Simulation summary

Compound & Symmetry & System & Method & Remark & Result \\
\hline
C6H16O14 & P-1, #2 & biaxially strained by -1% in the (001) plane & rVV10 & - & hole conductivity effective mass (directional harmonic mean) 1.855 m_e \\
LiScPb2O6 & R3, #146 & - & DFT (r2SCAN) & doubtful & hole conductivity effective mass (directional harmonic mean) 2.740 m_e \\
ordered Mg0.2Zn0.8S & I-4, #82 & - & DFT (PBEsol) & - & hole conductivity effective mass (directional harmonic mean) 0.411 m_e; Hill shear modulus 29.81 GPa; Young's modulus E in the Hill approximation 78.84 GPa; C11 106.3 GPa; C12 53.35 GPa \\
C2Cl4N3P & Cmcm, #63 & P = 1.5 GPa & r2SCAN+D4 & - & hole conductivity effective mass (directional harmonic mean) 1.571 m_e \\
CdGeGa2O5 & P3m1 & - & rev-vdW-DF2 & doubtful & hole conductivity effective mass (directional harmonic mean) 1.433 m_e \\
LiO & Cmce, #64 & - & DFT (LDA) & doubtful: it relaxed to a cell whose proportions differ from the given one's by over 8% & hole conductivity effective mass (directional harmonic mean) 1.820 m_e \\
C7H3IN4 & P21, #4 & P = 4.5 GPa & GLLB-SC & - & hole conductivity effective mass (directional harmonic mean) 0.968 m_e \\
BaCaBO3F & P-6, #174 & - & DFT (r2SCAN) & - & hole conductivity effective mass (directional harmonic mean) 1.765 m_e \\